Calculated properties

r²SCAN predicts that tetragonal MnRhPt2 [P4/mmm] has a largest sphere-integrated spin magnetic moment of 4.00 μ_B.

r²SCAN gives orthorhombic Sc3IrO7 [C2221] a largest sphere-integrated spin magnetic moment of 0.82 μ_B.

r2SCAN+U predicts that Li4CrNbW2O12 [P1] has a largest sphere-integrated spin magnetic moment of 2.39 μ_B.

r2SCAN+U gives Mg14NiVO16 [Pmmm] a largest sphere-integrated spin magnetic moment of 2.20 μ_B.

r²SCAN gives Cr2FeIr3 [Cmmm] a largest sphere-integrated spin magnetic moment of 3.00 μ_B.

r²SCAN predicts that hexagonal YCo3GeB [P6/mmm] has a largest sphere-integrated spin magnetic moment of 0.25 μ_B.

r²SCAN gives Rb2KPdF6 [I4/m] a largest sphere-integrated spin magnetic moment of 0.61 μ_B.

r2SCAN+U gives monoclinic Ca2MnHfO6 [P21/c] a largest sphere-integrated spin magnetic moment of 2.60 μ_B, a splitting between spin-up and spin-down bands averaged over the top 1 eV of filled states of 0.023 eV, an average spin splitting in the lowest 1 eV of unoccupied states of 0.013 eV and a ΔE (lowest non-altermagnetic order minus lowest altermagnetic order) of 0.0 meV per magnetic atom.

r2SCAN+U+rVV10 predicts that CsKMnBr4 [P21/m] has a largest sphere-integrated spin magnetic moment of 4.38 μ_B.

r²SCAN gives rhombohedral Rb2La2IrO7 [R-3c] a largest sphere-integrated spin magnetic moment of 1.16 μ_B and a ΔE (lowest non-altermagnetic order minus lowest altermagnetic order) of -14 meV per magnetic atom.

r²SCAN predicts that hexagonal MnV3S6 [P6322] has a largest sphere-integrated spin magnetic moment of 4.11 μ_B and a ΔE (lowest non-altermagnetic order minus lowest altermagnetic order) of -16 meV per magnetic atom.

r2SCAN+rVV10 predicts that tetragonal BaFeC [P4/nmm] has a largest sphere-integrated spin magnetic moment of 1.56 μ_B.

r²SCAN gives monoclinic NaGd(NH2)4 [C2/c] a largest sphere-integrated spin magnetic moment of 6.89 μ_B.

r2SCAN+rVV10 gives FrZnCmTe3 [Cmcm] a largest sphere-integrated spin magnetic moment of 6.81 μ_B and a ΔE (lowest non-altermagnetic order minus lowest altermagnetic order) of -3.9 meV per magnetic atom.

r²SCAN gives tetragonal V5Pd4Pt [P4/mmm] a largest sphere-integrated spin magnetic moment of 1.38 μ_B.

r2SCAN+U predicts that triclinic CoTe6O13 [P-1] has a largest sphere-integrated spin magnetic moment of 2.62 μ_B.

r²SCAN predicts that rhombohedral LaMnCo2 [R-3m] has a largest sphere-integrated spin magnetic moment of 3.51 μ_B.

r²SCAN predicts that tetragonal MgZr2Co3 [P4/mmm] has a largest sphere-integrated spin magnetic moment of 1.54 μ_B.

r²SCAN predicts that orthorhombic FePtCu2 [Pmm2] has a largest sphere-integrated spin magnetic moment of 3.22 μ_B.

r2SCAN+U predicts that KLiMnO2 [C2/m] has a largest sphere-integrated spin magnetic moment of 3.90 μ_B.

r2SCAN+U gives rhombohedral Zn2GaV3O8 [R-3] a largest sphere-integrated spin magnetic moment of 1.53 μ_B.

r²SCAN gives monoclinic Ti8AlGe2 [C2/m] a largest sphere-integrated spin magnetic moment of 0.80 μ_B.

r²SCAN gives LaMn4Sb12 [Im-3] a largest sphere-integrated spin magnetic moment of 3.50 μ_B and a ΔE (lowest non-altermagnetic order minus lowest altermagnetic order) of -38 meV per magnetic atom.

r2SCAN+U gives triclinic TlFePaO5 [P-1] a largest sphere-integrated spin magnetic moment of 3.73 μ_B.